{"formula": "AlGaLiRu", "sg": "F4̄3m", "xc": "PBE", "formation energy per atom [eV per atom]": -0.40}
{"formula": "CdNbBr6", "sg": "P312", "xc": "r2SCAN+rVV10", "formation energy per atom [eV per atom]": -1.00}
{"formula": "BiBrSe", "sg": "Pnma", "xc": "vdW-DF3-opt2", "formation energy per atom [eV per atom]": -0.55}
{"formula": "Rb5BrF4", "sg": "R-3m", "xc": "r2SCAN", "formation energy per atom [eV per atom]": -2.66}
{"formula": "Ni₃Sn₂Ti₂", "sg": "R3m", "xc": "PBE", "formation energy per atom [eV per atom]": -0.44}
{"formula": "Ru₂Si₃Y₃", "sg": "Cmcm", "xc": "r2SCAN", "formation energy per atom [eV per atom]": -0.91}
{"formula": "GaKO₂", "sg": "Pna2₁", "xc": "r2SCAN", "formation energy per atom [eV per atom]": -2.04}
{"formula": "CsF₇VZr", "sg": "Cmcm", "xc": "r2SCAN", "formation energy per atom [eV per atom]": -3.58}
{"formula": "Cl₆OSeSi", "sg": "P1̄", "xc": "r2SCAN+D4", "formation energy per atom [eV per atom]": -1.07}
{"formula": "TiRu2", "sg": "I4/mcm", "xc": "PBEsol", "formation energy per atom [eV per atom]": 0.12}
{"formula": "CuLi₅PdSi₂", "sg": "P3m1", "xc": "r2SCAN", "formation energy per atom [eV per atom]": -0.37}
{"formula": "Br₂GaI₂K", "sg": "Cc", "xc": "r2SCAN+rVV10", "formation energy per atom [eV per atom]": -1.15}
{"formula": "Sc2NiGe", "sg": "Pnma", "xc": "PBE", "formation energy per atom [eV per atom]": -0.67}
{"formula": "B₄ReTh", "sg": "Cmmm", "xc": "r2SCAN", "formation energy per atom [eV per atom]": -0.58}
{"formula": "GdHS", "sg": "P6₃/mmc", "xc": "r2SCAN", "formation energy per atom [eV per atom]": -1.74}
{"formula": "GeTe2", "sg": "I-42d", "xc": "r2SCAN+rVV10", "formation energy per atom [eV per atom]": -0.02}
{"formula": "CdHgPb₂Sr₄", "sg": "R3̄m", "xc": "r2SCAN", "formation energy per atom [eV per atom]": -0.66}
{"formula": "FeMn₂O₄", "sg": "C2/c", "xc": "r2SCAN", "formation energy per atom [eV per atom]": -1.93}
{"formula": "NiRuTaTe₂", "sg": "P2₁", "xc": "r2SCAN+rVV10", "formation energy per atom [eV per atom]": -0.36}
{"formula": "NbMoO5(ClO2)", "sg": "P1", "xc": "r2SCAN+rVV10", "formation energy per atom [eV per atom]": -1.75}
{"formula": "antiferroelectric CNNa", "sg": "Pmmn", "measured": "CNNa (cubic, Fm-3m): formation enthalpy -87.49 kJ/mol", "xc": "r2SCAN", "formation energy per atom [eV per atom]": -0.29}
{"formula": "AuEr₃", "sg": "Pnma", "xc": "r2SCAN", "formation energy per atom [eV per atom]": -0.53}
{"formula": "LaNbO₆Ti", "sg": "P3", "xc": "r2SCAN", "formation energy per atom [eV per atom]": -3.39}
{"formula": "CoNi₃P₁₂", "sg": "R3̄", "xc": "r2SCAN", "formation energy per atom [eV per atom]": -0.37}
{"formula": "BiGaTh", "sg": "Cmcm", "xc": "r2SCAN+rVV10", "formation energy per atom [eV per atom]": -0.55}
{"formula": "Nb₃Ta", "sg": "P4/mmm", "xc": "PET-OMat-S (machine-learned potential)", "formation energy per atom [eV per atom]": 0.00}
{"formula": "Li4SiS4", "sg": "P42/nmc", "xc": "r2SCAN", "formation energy per atom [eV per atom]": -1.34}
{"formula": "GeMgN₂", "sg": "I4̄2d", "xc": "PET-OMAD-S+D3(BJ) (machine-learned potential)", "formation energy per atom [eV per atom]": -0.77}
{"formula": "TaPd2", "sg": "Immm", "xc": "PBEsol", "formation energy per atom [eV per atom]": -0.49}
{"formula": "HfPd2Li", "sg": "Fm-3m", "xc": "PET-OMAD-S (machine-learned potential)", "formation energy per atom [eV per atom]": -0.63}
{"formula": "purple plague (Al₂Au)", "sg": "Fm3̄m", "measured": "formation enthalpy -30.2 kcal/mol (298 K)", "xc": "r2SCAN", "formation energy per atom [eV per atom]": -0.49}
{"formula": "B19 IrMo", "xc": "PW91", "formation energy per atom [eV per atom]": -0.34}